Simulation summary

formula, space group, system, method, PL band width W(300 K) for hole capture by the -1 state [eV]
BaO9Si4, "P-6c2, hexagonal", "Cl substituting for O, site 12l at 0.11 0.44 0.11", r²SCAN with HSE06 band edges, 0.89